Simulation summary

With DFT (r2SCAN), we obtain for ErGa in Cmcm, #63 an unscreened plasma frequency of 3.45 eV, a square root of the mean-square Fermi velocity of 4.42 ×10⁵ m/s, a ρ0λ product of 19.3 ×10⁻¹⁶ Ω m², a lowest plasma frequency ωp of 2.81 eV, a maximum plasma frequency of 4.00 eV and a figure of merit ρλ along the optimal transport axis of 14.3 ×10⁻¹⁶ Ω m².
With DFT (r2SCAN), we obtain for CaScNi2Ge2 in P-3m1, #164 an unscreened plasma frequency of 3.92 eV, a square root of the mean-square Fermi velocity of 4.40 ×10⁵ m/s, a ρ0λ product of 15.8 ×10⁻¹⁶ Ω m², a lowest plasma frequency ωp of 2.42 eV, a maximum plasma frequency of 4.48 eV and a figure of merit ρλ along the optimal transport axis of 13.1 ×10⁻¹⁶ Ω m².